Calculated properties

ScYN2 [R-3m] by PBEsol → volume of the conventional unit cell (hexagonal axes, Z = 6) 305.4 Å³, volume per atom 12.73 Å³
CaPbC4N4S4 [C2] by HSE06 → unit cell volume (Z = 2) 524.3 Å³
ThSiS4 [I-42d] by r2SCAN → cell volume V 577.0 Å³, number of atoms in the cell 24
Pb2Zr2Ni3O8 [I4/mmm] by PBEsol → unit cell volume 413.1 Å³, number of formula units Z 2
Pd6AgAu3In2 [Cm] by PBEsol → conventional cell volume (24 atoms) 385.0 Å³
Cd2Zn2Se3S [Fmm2] by Stillinger-Weber (force field) → volume of the conventional unit cell 780.3 Å³, number of formula units Z 4
lithium metaplumbate [C2/c] by HSE06+D3 → volume of the unit cell 242.4 Å³, number of atoms in the cell 24, volume per atom 10.10 Å³
CaGd4Bi4O13 [C2/m] by r2SCAN → cell volume V 1634 Å³, number of formula units Z 4
H4CuO2F2 [C2/m] by LDA+U → volume of the conventional unit cell (Z = 2) 138.3 Å³
TiVCo6N2 [Fm-3m] by PBEsol → cell volume V 409.6 Å³, number of atoms in the cell 40, volume per atom 10.24 Å³
MnCoPtPd [Pmmm] by MACE-MPA-0 (machine-learned potential) → cell volume V (Z = 1) 56.53 Å³
FeNi5 [P4/mmm] by EAM (force field) → unit cell volume (6 atoms) 64.13 Å³, volume per atom 10.69 Å³